Calculated properties

With DFT (PBEsol), we obtain for bcc strontium a unit cell volume (2 atoms) of 101.8 Å³.
With DFT (r2SCAN), we obtain for WPd4 in R-3m, no. 166 a unit cell volume (hexagonal axes) of 225.7 Å³ and a number of formula units Z of 3.